DFT results

1. cubic LaSn3(110) deposited on cubic CdS(110): r²SCAN+rVV10 (remark: this method failed a lab check: work of separation) interfacial work of separation 0.94 J/m²
2. RaCo2(PO4)2 (R-3, No. 148): r²SCAN+U EFG V_zz (P) -2.48 ×10²¹ V/m², (V_xx − V_yy)/V_zz at the P site 0.00
3. WCo7 (Fm-3m, No. 225): r2SCAN real part of the dielectric function at 633 nm -5.2, ε″(633 nm) 40
4. TmCoGe (Pnma): r2SCAN theoretical density 9.80 g/cm^3, decomposition energy (negative if stable) -6 meV atom⁻¹, electronic DOS g(E_F) 0.38 per eV per atom
5. TiMo4Al3 (I4/mmm, No. 139): HSE06 min. optical phonon freq. at Γ (imag. as negative) 93.68 cm-1
6. Ga7AlP8 (F-43m, No. 216): r2SCAN mean onsite force constant of the gallium atoms 171 N/m, mean onsite force constant of the aluminum atoms 188 N/m, mean onsite force constant of the phosphorus atoms 204 N/m
7. BaLu2O4 (Pnma, No. 62), Ce_Lu, crystallographic site 4c, frac. coords. [0.07, 0.25, 0.39]: r²SCAN with HSE06 band edges (remark: further charges may be stable) full width at half maximum of the emission band at 300 K for hole capture at charge 0 0.62 eV
8. BaSrPt (P3m1, No. 156), (11-20) surface plane, film thickness 11.0 Å: r²SCAN+D3(BJ) vacuum work function 2.42 eV
9. Pb4MgSe5 (I4), temperature: 600, bands: hse06, carriers: electrons, doping: 19: r²SCAN's bands fitted to HSE06's (with spin-orbit coupling) band-gap energy of the bands employed, from HSE06 with spin-orbit coupling (SOC) 0.78 eV
10. sphalerite-type CdTe: HSEsol calculated band gap 1.51 eV; vs experiment: band gap 1.44 eV (β, 300 K)
11. Li2TlAg3Br6 (C2/m): r²SCAN+rVV10 shifted to the HSE06 gap direct optical absorption onset E_onset at 1 μm⁻¹ 3.97 eV, calculated offset of the absorption onset above the band gap 0.77 eV, direct optical absorption onset E_onset at 10 μm⁻¹ 4.05 eV, optical absorption coefficient for vertical transitions at a wavelength of 589 nm 0.00 per μm, η_max of an ideal 0.5 μm thick solar cell (direct transitions only) 0.0 %
12. CAl4Br6O (R3m, No. 160): r²SCAN+D3(BJ) formation energy per atom -0.86 eV atom⁻¹